Q: What does r2SCAN meta-GGA give for Na3Ag(CO3)2 (space group #12)?
A: The nearest neighbours (C–O) is 1.28 Å, the nearest neighbours (Na–O) is 2.27 Å and the nearest neighbours (Ag–O) is 2.39 Å.

Q: What does r2SCAN meta-GGA give for Cu2InMnSe4 (space group #121)?
A: The density of states within about 0.2 eV of the Fermi level is 0.372 states/eV per atom, the spin polarisation near the Fermi level is 93.68 % and the largest spin moment on one atom is 4.207 μB.

Task: estimate the r²SCAN with HSE06 band edges result for interstitial Lu in Lu2Ti4O11 (space group C2/c) (remark: further charges may be stable).
Answer: emission width at 300 K (hole capture at charge +2) 0.57 eV

Task: estimate the r²SCAN with spin–orbit coupling result for holes in MgGa4O7 (space group #15).
Answer: Seebeck coefficient at 600 K (doping 1e+18 per cm³) 783 μV/K, Seebeck coefficient at 600 K (doping 1e+19 per cm³) 585 μV/K, Seebeck coefficient at 600 K (doping 1e+20 per cm³) 388 μV/K and Seebeck coefficient at 600 K (doping 1e+21 per cm³) 199 μV/K